Computed values

The (10-1) surface of Na4CoO4 in P-1 (ending in Na over NaO, from the bulk band edges) was studied in r2SCAN+U, where its E_vac − E_VBM equals 4.23 eV.
Within HSE06, Mg3ZnS4 in Pmn21 is found to have a ΔHf of -1.42 eV per atom.
NbMo4Pt2Ru in P-4m2 was studied in HSE06, where its lowest zone-center optical phonon frequency (negative if imaginary) equals 99.61 1/cm.
Within r2SCAN, HoPt₃ in Pm3̄m, #221 is found to have a L* value of 79, a colour parameter a* of -5, a b* (CIELAB color) of -9 and a CIELAB chroma of 10.
S on N's site in TaON in C2/m (site 4i at 0.05 0 0.86, in the growth that favours it most) was studied in r2SCAN with HSE06 band edges (remark: further charges may be stable), where its formation energy at the VBM for charge state 0 equals 2.63 eV.
Ga migration by the interstitial mechanism in BN (zinc-blende, charge +1) was studied in r2SCAN (remark: this method missed its lab check), where its three-dimensional diffusion barrier equals 5.37 eV.
Zn₂Co₃O₈ in P6₃mc, #186 was studied in r2SCAN, where its V/N equals 9.8 Å^3/atom.
Sc₂Rh₆C in Fm3̄m, #225 was studied in r2SCAN, where its V/N equals 13.9 Å^3/atom.
V on Li's site in Li2O in Fm-3m was studied in HSE06, where its (0/1-) CTL above the VBM equals 5.86 eV and its (0/1-) CTL below the CBM equals 0.79 eV.
Neutral V_Hg in Ag₂HgGeS₄ in I4̄2m, #121 (Hg-rich chemical potentials) was studied in r2SCAN, where its defect formation energy without geometry optimisation equals 2.22 eV.
YBi2O4Cl in P4/mmm was studied in r2SCAN, where its lattice vibrational free energy at 50 K equals 49 meV/atom, its lattice vibrational free energy at 100 K equals 46 meV/atom, its lattice vibrational free energy at 200 K equals 31 meV/atom, its lattice vibrational free energy at 298 K equals 8 meV/atom, its lattice vibrational free energy at 600 K equals -102 meV/atom and its lattice vibrational free energy at 1000 K equals -307 meV/atom.
RaSrAmSbO₆ in P1̄, #2 was studied in r2SCAN, where its avg. Bader charge (Ra) equals 1.60 e, its avg. Bader charge (Sr) equals 1.64 e, its avg. Bader charge (Am) equals 2.05 e, its avg. Bader charge (Sb) equals 3.00 e and its avg. Bader charge (O) equals -1.38 e.
Within r2SCAN+rVV10, ordered Rb₀.₅Cs₀.₅AgTe in P3̄m1, #164 is found to have a calculated Eg (direct) of 0.851 eV.
Ca₂Pt₂ZnSn₃ in Cm, #8 was studied in r2SCAN, where its elastic shear modulus equals 37.2 GPa, its E-modulus equals 95.4 GPa, its negative ratio of transverse to axial strain equals 0.28, its density equals 8.51 g/cc, its modulus of hydrostatic compression equals 70.2 GPa and its A^U equals 1.0.
P212121 KAs(010) on P63mc ZnO(0001)A was studied in r2SCAN+rVV10, where its interfacial work of separation equals 1.14 J/m², its shortest interfacial contact distance equals 2.47 angstrom and its interface dipole (ID) equals -1.66 eV.
Within r2SCAN, NiPtZn in Amm2, #38 is found to have a N(EF) including spin-orbit coupling of 0.53 per eV per atom and a cohesive energy including spin-orbit coupling of 4.04 eV per atom.